At the r2SCAN meta-GGA level, RhRuSr₂Ge₂ (space group P4̄m2) shows a conventional cell volume (Z = 1) of 138.7 Å³.
According to SOGGA, Sn₃AuPd₁₂ (space group P4/mmm) has a conventional cell volume (Z = 1) of 245.8 Å³ and a volume per atom of 15.36 Å³.
According to PET-OMAD-S (machine-learned potential), Bi₂Al₂Ca (space group R3̄m) has a conventional cell volume (hexagonal axes, 15 atoms) of 446.8 Å³.
At the DFT (PBEsol) level, VCsBr₃ (space group P6₃/mmc) (remark: not the ground state) shows a conventional cell volume (10 atoms) of 307.3 Å³.
At the rev-vdW-DF2 level, palladium monoselenide (space group P4₂/mbc) shows a conventional cell volume (48 atoms) of 968.2 Å³ and a volume per atom of 20.17 Å³.
At the SevenNet-l3i5+D3(BJ) (machine-learned potential) level, InGe2NbO8 (space group I-4m2) shows a conventional cell volume (Z = 2) of 281.5 Å³.
According to r2SCAN meta-GGA, Ga₅CuSe₈ (space group F4̄3m) has a conventional cell volume of 1214 Å³ and a number of formula units Z of 4.
At the DFT (PBEsol) level, Hf₃La₄ (space group I4/mmm) shows a conventional cell volume (Z = 2) of 389.3 Å³.
At the DFT (PBE) level, anatase titanium(IV) oxide (space group I4₁/amd) shows a conventional cell volume (Z = 4) of 140.0 Å³.
According to PET-OMAD-S (machine-learned potential), AlIn₂Sc₂N₅ (space group R3m) has a conventional cell volume (hexagonal axes) of 334.2 Å³ and a number of formula units Z of 3.
At the DFT (PBEsol) level, In₂Pd₁₂ZrHf (space group I4/mmm) shows a conventional cell volume (32 atoms) of 499.4 Å³.
At the SevenNet-l3i5 (machine-learned potential) level, Sc2BiAlO6 (space group R3) shows a conventional cell volume (hexagonal axes) of 356.8 Å³ and a number of atoms in the cell of 30.
According to r2SCAN+D4, CdZnO₄H₄ (space group P2₁) has a conventional cell volume of 178.2 Å³, a number of atoms in the cell of 20 and a volume per atom of 8.910 Å³.
At the DFT-LDA level, TaZr₃N (space group Pm3̄m) shows a conventional cell volume (Z = 1) of 86.16 Å³.
At the DFT-LDA level, Ag₄Br₃I (space group I4̄2m) shows a conventional cell volume of 468.7 Å³, a number of formula units Z of 2 and a volume per atom of 29.29 Å³.
According to r2SCAN meta-GGA, Si₁₂C₁₁ (space group C222) has a conventional cell volume of 993.6 Å³, a number of atoms in the cell of 92 and a volume per atom of 10.80 Å³.
At the r2SCAN meta-GGA level, chromic anhydride (space group Ama2) shows a conventional cell volume (16 atoms) of 235.5 Å³.
At the PET-MAD-S 1.6 (machine-learned potential) level, Ti₂Te₃ (space group C2/m) shows a conventional cell volume (20 atoms) of 501.0 Å³ and a volume per atom of 25.05 Å³.
According to r2SCAN meta-GGA, GaOsNbSr (space group F4̄3m) has a conventional cell volume of 292.4 Å³, a number of atoms in the cell of 16 and a volume per atom of 18.27 Å³.
At the MACE-MPA-0+D3(BJ) (machine-learned potential) level, C₃H₁₀Cl₂N₂O₄ (space group P1̄) shows a conventional cell volume (Z = 2) of 434.6 Å³.
At the r2SCAN+rVV10 level, RbCs₅I₆ (space group C2/m) shows a conventional cell volume of 1324 Å³ and a number of formula units Z of 2.
According to HSE06 hybrid DFT, AgHg2BSe2S2 (space group Pmn21) has a conventional cell volume of 359.1 Å³ and a number of atoms in the cell of 16.
According to r2SCAN meta-GGA, Al₂CoFe (space group I4/mmm) has a conventional cell volume of 95.28 Å³ and a number of formula units Z of 2.
According to r2SCAN meta-GGA, Ta5Al2C3 (space group R-3m) has a conventional cell volume (hexagonal axes, Z = 3) of 410.0 Å³.